{"formula": "BaZnSeTe", "sg": "R3m, rhombohedral", "xc": "PET-OMat-S (machine-learned potential)", "volume of the unit cell (hexagonal axes) [Å³]": 371.0, "number of atoms in the cell": 12}
{"formula": "MnBi2Se2Te2", "sg": "R-3m, rhombohedral", "xc": "LDA", "volume of the unit cell (hexagonal axes) [Å³]": 571.9, "number of formula units Z": 3}
{"formula": "Ge5C3", "sg": "Amm2, orthorhombic", "xc": "GFN1-xTB (tight binding)", "cell volume V [Å³]": 251.3, "number of atoms in the cell": 16}
{"formula": "La5HgN2", "sg": "Cmmm, orthorhombic", "xc": "r²SCAN", "cell volume (16 atoms) [Å³]": 418.4}
{"formula": "MoRuGe4", "sg": "P21/m, monoclinic", "xc": "PBEsol", "unit-cell volume [Å³]": 183.5, "number of atoms in the cell": 12, "volume per atom [Å³]": 15.30}
{"formula": "WTaC2", "sg": "P-3m1, trigonal", "xc": "PBEsol", "unit-cell volume (Z = 3) [Å³]": 127.0}
{"formula": "cubic perovskite magnesium metastannate", "xc": "SCAN", "conventional cell volume [Å³]": 63.02, "number of atoms in the cell": 5}
{"formula": "Li2CdSiTe4", "sg": "I-42m, tetragonal", "xc": "r²SCAN", "cell volume (16 atoms) [Å³]": 489.3, "volume per atom [Å³]": 30.58}